Calculated properties

HSE06 run on BaSr2Ti2O7 in I4/mmm finished: magnetic moment per formula unit = 0.00 μB
r2SCAN run on PoO2 in Pbca finished: magnetic moment per formula unit = 0.00 μB
HSEsol run on Cs2AgAuCl6 in P4/mmm finished: magnetic moment per formula unit = 0.00 μB
r2SCAN run on MoNiP2 in P63/mmc finished: magnetic moment per formula unit = 0.00 μB
r2SCAN run on intermetallic Fe₅Co₂Ni in F222 (remark: another spin order may be lower) finished: magnetic moment per formula unit = 17.91 μB
r2SCAN+D3(BJ) run on TiV3S5Te3 in P3m1 (remark: another spin order may be lower) finished: magnetic moment per formula unit = 2.96 μB
r2SCAN run on tantalum(II) oxide in Pm3̄m finished: magnetic moment per formula unit = 0.00 μB
HSEsol run on pyrite-type platinum diphosphide in Pa3̄ finished: magnetic moment per formula unit = 0.00 μB
r2SCAN+rVV10 run on yttrium bismuth iridium oxide YBiIrO₅ in Pmm2 (remark: the magnetic order is undecided) finished: magnetic moment per formula unit = 0.5 μB
r2SCAN run on zinc titanium nitride ZnTi₄N₃ in P6₃/mmc finished: magnetic moment per formula unit = 0.00 μB
r2SCAN+rVV10 run on Cu₂HgSnTeS₃ in Cm finished: magnetic moment per formula unit = 0.00 μB
r2SCAN+rVV10 run on cesium niobium chloride Cs₃Nb₂Cl₁₅ in P1̄ finished: magnetic moment per formula unit = 0.00 μB
HISS run on neodymium tritelluride in Cmcm (remark: other calculations of this phase find no net moment) finished: magnetic moment per formula unit = 3.00 μB
r2SCAN run on intermetallic MnRh₃Ir₁₂ in P4/mmm finished: magnetic moment per formula unit = 0.00 μB
r2SCAN run on Mo2VSnS8 in Imm2 (remark: another spin order may be lower) finished: magnetic moment per formula unit = 1.24 μB
rev-vdW-DF2 run on chromium vanadium telluride CrVTe₄ in P6̄m2 finished: magnetic moment per formula unit = 0.84 μB
r2SCAN run on Zr2Co in I4/mcm finished: magnetic moment per formula unit = 0.00 μB
r2SCAN run on Pd5Pb3 in C2/c finished: magnetic moment per formula unit = 0.00 μB
revPBE run on rutile vanadium(IV) oxide finished: magnetic moment per formula unit = 1.00 μB
r2SCAN+U run on LiAg₂BiNiO₅ in Cmcm finished: magnetic moment per formula unit = 0.00 μB
r2SCAN run on Ga₂Si₄O₁₁ in P1̄ finished: magnetic moment per formula unit = 0.00 μB
SCAN run on copper zinc silicon selenide in P4̄2m finished: magnetic moment per formula unit = 0.00 μB
r2SCAN run on Pd2CuH3 in Immm finished: magnetic moment per formula unit = 0.00 μB
r2SCAN run on aluminum hafnium tantalum oxide Al₇HfTa₁₆O₄₈ in Fmmm finished: magnetic moment per formula unit = 1.00 μB